Computed values

Formula, Symmetry, Method, Remark, Result
Sc6N5, C2/m, r²SCAN, -, cell volume V 276.2 Å³; number of atoms in the cell 22
orthorhombic Al2 In1 N4 Sc1, Cmmm, SevenNet-l3i5 (machine-learned potential), -, cell volume V 169.4 Å³; number of atoms in the cell 16; volume per atom 10.59 Å³
monoclinic Ge2 Sb4 Se1 Te7, Cm, rVV10, -, cell volume V (28 atoms) 898.5 Å³
monoclinic TiBO3 (titanium borate), C2/c, r²SCANh, -, cell volume V (Z = 4) 187.2 Å³
trigonal La4 Lu2 O9, P-3m1, r²SCAN, -, cell volume V (15 atoms) 227.8 Å³
AgBiS2, R3m, MN15, doubtful: it relaxed to a cell whose proportions differ from the given one's by over 8%, "cell volume V (hexagonal axes, Z = 3) 300.4 Å³"
cubic GeS (germanium monosulfide), F-43m, r²SCAN+rVV10, -, cell volume V (8 atoms) 217.7 Å³
tetragonal In1 Pt1 Y2, P4/mmm, GGA-PBEsol, -, cell volume V (4 atoms) 92.47 Å³; volume per atom 23.12 Å³
orthorhombic As1 Cu1 Na1 Rb1, Ama2, r²SCAN, -, cell volume V 428.1 Å³; number of atoms in the cell 16
monoclinic Ir1 Se6 Ta2, C2/m, r²SCAN+rVV10, -, cell volume V 401.9 Å³; number of formula units Z 2
Lu2ScNi2, P4/mbm, GGA-PBE, -, cell volume V 196.0 Å³; number of formula units Z 2
orthorhombic In1 Pd3 Sn2, Cmmm, GGA-PBEsol, -, cell volume V 240.3 Å³; number of formula units Z 2
cubic Hf2 Ir1 Mo1, Fm-3m, r²SCAN, -, cell volume V (Z = 4) 279.4 Å³; volume per atom 17.46 Å³
tetragonal Ge2 La1 Ru2, I4/mmm, r²SCAN, -, cell volume V (10 atoms) 189.1 Å³
orthorhombic Au2 Ba1 P4, Fddd, GGA-PBEsol, -, cell volume V (56 atoms) 1227 Å³
orthorhombic K6 S9 Si1 Sn2, Pnma, r²SCAN, -, cell volume V 2002 Å³; number of atoms in the cell 72